HSE06 + SOC gives conduction electrons in SrZnSi (space group P6₃/mmc) a Seebeck coefficient at 600 K and a carrier concentration of 1e+18 cm⁻³ of -5 μV K⁻¹, a Seebeck coefficient at 600 K and a carrier concentration of 1e+19 cm⁻³ of -6 μV K⁻¹, a Seebeck coefficient at 600 K and a carrier concentration of 1e+20 cm⁻³ of -16 μV K⁻¹ and a Seebeck coefficient at 600 K and a carrier concentration of 1e+21 cm⁻³ of -51 μV K⁻¹. r2SCAN + SOC predicts that HgZn3S4 (space group Pmn21) has an undoped electrical conductivity over relaxation time along the a axis at 900 K of 0.00010 ×10¹⁸ per Ω m s, an undoped conductivity σ along lattice vector b divided by scattering time τ at 900 K of 9.2e-05 ×10¹⁸ per Ω m s and an undoped electrical conductivity over relaxation time along the c axis at 900 K of 0.00011 ×10¹⁸ per Ω m s. r2SCAN predicts that FeRhPtCu (space group F-43m) has an optical absorption per unit volume of a small spherical particle in water between 400 and 700 nm of 11 μm²/μm³ and an optical absorption per unit volume of a small spherical particle in water between 700 and 1350 nm of 3.3 μm²/μm³. PBEsol gives the K₂Au₃ (001) surface (space group Immm) a surface energy of 0.24 J/m^2.